Computed values

r2SCAN gives the Mn-Ir-Ga compound Mn2IrGa (P4/mmm, No. 123) an absorption cross section per unit volume of a small sphere in water from 400 to 700 nm of 12 μm²/μm³ and an absorption cross section per unit volume of a small sphere in water from 700 to 1350 nm of 5.1 μm²/μm³. r2SCAN gives the Sc-Rh-Pt-Sn compound Sc4Rh2PtSn (R-3m, No. 166) an absorption cross section per unit volume of a small sphere in water from 400 to 700 nm of 20 μm²/μm³ and an absorption cross section per unit volume of a small sphere in water from 700 to 1350 nm of 7.5 μm²/μm³.